r2SCAN+rVV10 predicts that ClH₂O₂Tm in P2₁/m has a phonon free energy F_ph(50 K) of 139 meV atom⁻¹, a phonon free energy F_ph(100 K) of 137 meV atom⁻¹, a phonon free energy F_ph(200 K) of 129 meV atom⁻¹, a phonon free energy F_ph(298 K) of 114 meV atom⁻¹, a phonon free energy F_ph(600 K) of 36 meV atom⁻¹ and a phonon free energy F_ph(1000 K) of -115 meV atom⁻¹.
r2SCAN meta-GGA predicts that Cu₂Si₂Y in I4/mmm has a phonon free energy F_ph(50 K) of 40 meV atom⁻¹, a phonon free energy F_ph(100 K) of 38 meV atom⁻¹, a phonon free energy F_ph(200 K) of 24 meV atom⁻¹, a phonon free energy F_ph(298 K) of -1 meV atom⁻¹, a phonon free energy F_ph(600 K) of -116 meV atom⁻¹ and a phonon free energy F_ph(1000 K) of -328 meV atom⁻¹.
r2SCAN+rVV10 gives SSe₂ in P1 a phonon free energy F_ph(50 K) of 28 meV atom⁻¹, a phonon free energy F_ph(100 K) of 21 meV atom⁻¹, a phonon free energy F_ph(200 K) of -5 meV atom⁻¹, a phonon free energy F_ph(298 K) of -42 meV atom⁻¹, a phonon free energy F_ph(600 K) of -198 meV atom⁻¹ and a phonon free energy F_ph(1000 K) of -464 meV atom⁻¹.
r2SCAN meta-GGA gives Cu₃S₂Se₂Ta in Cmm2 a phonon free energy F_ph(50 K) of 33 meV atom⁻¹, a phonon free energy F_ph(100 K) of 28 meV atom⁻¹, a phonon free energy F_ph(200 K) of 9 meV atom⁻¹, a phonon free energy F_ph(298 K) of -21 meV atom⁻¹, a phonon free energy F_ph(600 K) of -156 meV atom⁻¹ and a phonon free energy F_ph(1000 K) of -394 meV atom⁻¹.
r2SCAN meta-GGA gives PbBi2Nb2O9 in Cmc21 a phonon free energy F_ph(50 K) of 56 meV atom⁻¹, a phonon free energy F_ph(100 K) of 53 meV atom⁻¹, a phonon free energy F_ph(200 K) of 39 meV atom⁻¹, a phonon free energy F_ph(298 K) of 17 meV atom⁻¹, a phonon free energy F_ph(600 K) of -88 meV atom⁻¹ and a phonon free energy F_ph(1000 K) of -284 meV atom⁻¹.
r2SCAN+U gives F₆NiPt in R-3 a phonon free energy F_ph(50 K) of 58 meV atom⁻¹, a phonon free energy F_ph(100 K) of 56 meV atom⁻¹, a phonon free energy F_ph(200 K) of 45 meV atom⁻¹, a phonon free energy F_ph(298 K) of 27 meV atom⁻¹, a phonon free energy F_ph(600 K) of -69 meV atom⁻¹ and a phonon free energy F_ph(1000 K) of -252 meV atom⁻¹.
r2SCAN+rVV10 predicts that ordered Sb₂Se₂.₂₅S₀.₇₅ in P-1 has a phonon free energy F_ph(50 K) of 23 meV atom⁻¹, a phonon free energy F_ph(100 K) of 16 meV atom⁻¹, a phonon free energy F_ph(200 K) of -10 meV atom⁻¹, a phonon free energy F_ph(298 K) of -48 meV atom⁻¹, a phonon free energy F_ph(600 K) of -207 meV atom⁻¹ and a phonon free energy F_ph(1000 K) of -478 meV atom⁻¹.
r2SCAN+U gives orthorhombic AlFeO₃ a phonon free energy F_ph(50 K) of 80 meV atom⁻¹, a phonon free energy F_ph(100 K) of 79 meV atom⁻¹, a phonon free energy F_ph(200 K) of 74 meV atom⁻¹, a phonon free energy F_ph(298 K) of 62 meV atom⁻¹, a phonon free energy F_ph(600 K) of -6 meV atom⁻¹ and a phonon free energy F_ph(1000 K) of -151 meV atom⁻¹.
r2SCAN meta-GGA predicts that Ir₄Sc₃Sn in R-3m has a phonon free energy F_ph(50 K) of 30 meV atom⁻¹, a phonon free energy F_ph(100 K) of 26 meV atom⁻¹, a phonon free energy F_ph(200 K) of 6 meV atom⁻¹, a phonon free energy F_ph(298 K) of -24 meV atom⁻¹, a phonon free energy F_ph(600 K) of -161 meV atom⁻¹ and a phonon free energy F_ph(1000 K) of -402 meV atom⁻¹.
r2SCAN meta-GGA gives BaHf₂O₅ in C2/m a phonon free energy F_ph(50 K) of 58 meV atom⁻¹, a phonon free energy F_ph(100 K) of 55 meV atom⁻¹, a phonon free energy F_ph(200 K) of 42 meV atom⁻¹, a phonon free energy F_ph(298 K) of 21 meV atom⁻¹, a phonon free energy F_ph(600 K) of -81 meV atom⁻¹ and a phonon free energy F_ph(1000 K) of -272 meV atom⁻¹.
r2SCAN meta-GGA gives MgCr2SnSe6 in R3 a phonon free energy F_ph(50 K) of 30 meV atom⁻¹, a phonon free energy F_ph(100 K) of 26 meV atom⁻¹, a phonon free energy F_ph(200 K) of 7 meV atom⁻¹, a phonon free energy F_ph(298 K) of -23 meV atom⁻¹, a phonon free energy F_ph(600 K) of -157 meV atom⁻¹ and a phonon free energy F_ph(1000 K) of -395 meV atom⁻¹.
r2SCAN+U predicts that double perovskite CoFeLa₂O₆ in R-3 has a phonon free energy F_ph(50 K) of 60 meV atom⁻¹, a phonon free energy F_ph(100 K) of 58 meV atom⁻¹, a phonon free energy F_ph(200 K) of 48 meV atom⁻¹, a phonon free energy F_ph(298 K) of 30 meV atom⁻¹, a phonon free energy F_ph(600 K) of -62 meV atom⁻¹ and a phonon free energy F_ph(1000 K) of -240 meV atom⁻¹.
r2SCAN meta-GGA predicts that As₂MgO₆ in P-31m has a phonon free energy F_ph(50 K) of 85 meV atom⁻¹, a phonon free energy F_ph(100 K) of 84 meV atom⁻¹, a phonon free energy F_ph(200 K) of 79 meV atom⁻¹, a phonon free energy F_ph(298 K) of 69 meV atom⁻¹, a phonon free energy F_ph(600 K) of 4 meV atom⁻¹ and a phonon free energy F_ph(1000 K) of -135 meV atom⁻¹.
r2SCAN+rVV10 gives ordered Bi₂Te₂.₅S₀.₅ in Cm a phonon free energy F_ph(50 K) of 15 meV atom⁻¹, a phonon free energy F_ph(100 K) of 6 meV atom⁻¹, a phonon free energy F_ph(200 K) of -28 meV atom⁻¹, a phonon free energy F_ph(298 K) of -73 meV atom⁻¹, a phonon free energy F_ph(600 K) of -257 meV atom⁻¹ and a phonon free energy F_ph(1000 K) of -560 meV atom⁻¹.
r2SCAN meta-GGA gives In₅La₃O₁₂ in Ia-3d a phonon free energy F_ph(50 K) of 55 meV atom⁻¹, a phonon free energy F_ph(100 K) of 53 meV atom⁻¹, a phonon free energy F_ph(200 K) of 41 meV atom⁻¹, a phonon free energy F_ph(298 K) of 21 meV atom⁻¹, a phonon free energy F_ph(600 K) of -80 meV atom⁻¹ and a phonon free energy F_ph(1000 K) of -270 meV atom⁻¹.
r2SCAN+U gives CaNiO₇P₂ in P-1 a phonon free energy F_ph(50 K) of 91 meV atom⁻¹, a phonon free energy F_ph(100 K) of 90 meV atom⁻¹, a phonon free energy F_ph(200 K) of 83 meV atom⁻¹, a phonon free energy F_ph(298 K) of 69 meV atom⁻¹, a phonon free energy F_ph(600 K) of -3 meV atom⁻¹ and a phonon free energy F_ph(1000 K) of -151 meV atom⁻¹.
r2SCAN+rVV10 gives ordered MoTe₀.₅Se₁.₅ in P3m1 a phonon free energy F_ph(50 K) of 35 meV atom⁻¹, a phonon free energy F_ph(100 K) of 32 meV atom⁻¹, a phonon free energy F_ph(200 K) of 16 meV atom⁻¹, a phonon free energy F_ph(298 K) of -11 meV atom⁻¹, a phonon free energy F_ph(600 K) of -135 meV atom⁻¹ and a phonon free energy F_ph(1000 K) of -358 meV atom⁻¹.
r2SCAN meta-GGA predicts that MoFeGe in F-43m has a phonon free energy F_ph(50 K) of 43 meV atom⁻¹, a phonon free energy F_ph(100 K) of 41 meV atom⁻¹, a phonon free energy F_ph(200 K) of 30 meV atom⁻¹, a phonon free energy F_ph(298 K) of 8 meV atom⁻¹, a phonon free energy F_ph(600 K) of -99 meV atom⁻¹ and a phonon free energy F_ph(1000 K) of -299 meV atom⁻¹.
r2SCAN meta-GGA predicts that Be2Ge2AsP3 in C2 has a phonon free energy F_ph(50 K) of 59 meV atom⁻¹, a phonon free energy F_ph(100 K) of 58 meV atom⁻¹, a phonon free energy F_ph(200 K) of 48 meV atom⁻¹, a phonon free energy F_ph(298 K) of 30 meV atom⁻¹, a phonon free energy F_ph(600 K) of -62 meV atom⁻¹ and a phonon free energy F_ph(1000 K) of -240 meV atom⁻¹.
r2SCAN meta-GGA gives H₂O₁₂S₃Th in P-1 a phonon free energy F_ph(50 K) of 118 meV atom⁻¹, a phonon free energy F_ph(100 K) of 116 meV atom⁻¹, a phonon free energy F_ph(200 K) of 107 meV atom⁻¹, a phonon free energy F_ph(298 K) of 93 meV atom⁻¹, a phonon free energy F_ph(600 K) of 19 meV atom⁻¹ and a phonon free energy F_ph(1000 K) of -125 meV atom⁻¹.
r2SCAN meta-GGA predicts that CrEuO₆Te in P-31c has a phonon free energy F_ph(50 K) of 69 meV atom⁻¹, a phonon free energy F_ph(100 K) of 68 meV atom⁻¹, a phonon free energy F_ph(200 K) of 59 meV atom⁻¹, a phonon free energy F_ph(298 K) of 44 meV atom⁻¹, a phonon free energy F_ph(600 K) of -40 meV atom⁻¹ and a phonon free energy F_ph(1000 K) of -205 meV atom⁻¹.
r2SCAN meta-GGA gives Ba₄Ir₆O₁₉ in I23 a phonon free energy F_ph(50 K) of 64 meV atom⁻¹, a phonon free energy F_ph(100 K) of 62 meV atom⁻¹, a phonon free energy F_ph(200 K) of 51 meV atom⁻¹, a phonon free energy F_ph(298 K) of 33 meV atom⁻¹, a phonon free energy F_ph(600 K) of -60 meV atom⁻¹ and a phonon free energy F_ph(1000 K) of -238 meV atom⁻¹.
r2SCAN meta-GGA gives B₆Dy₄O₁₅ in C2/c a phonon free energy F_ph(50 K) of 103 meV atom⁻¹, a phonon free energy F_ph(100 K) of 102 meV atom⁻¹, a phonon free energy F_ph(200 K) of 96 meV atom⁻¹, a phonon free energy F_ph(298 K) of 84 meV atom⁻¹, a phonon free energy F_ph(600 K) of 21 meV atom⁻¹ and a phonon free energy F_ph(1000 K) of -113 meV atom⁻¹.
r2SCAN meta-GGA predicts that cubic Laves phase Al₂La has a phonon free energy F_ph(50 K) of 32 meV atom⁻¹, a phonon free energy F_ph(100 K) of 29 meV atom⁻¹, a phonon free energy F_ph(200 K) of 12 meV atom⁻¹, a phonon free energy F_ph(298 K) of -17 meV atom⁻¹, a phonon free energy F_ph(600 K) of -146 meV atom⁻¹ and a phonon free energy F_ph(1000 K) of -377 meV atom⁻¹.
r2SCAN meta-GGA predicts that CoPTi in Pnma has a phonon free energy F_ph(50 K) of 53 meV atom⁻¹, a phonon free energy F_ph(100 K) of 52 meV atom⁻¹, a phonon free energy F_ph(200 K) of 44 meV atom⁻¹, a phonon free energy F_ph(298 K) of 27 meV atom⁻¹, a phonon free energy F_ph(600 K) of -64 meV atom⁻¹ and a phonon free energy F_ph(1000 K) of -242 meV atom⁻¹.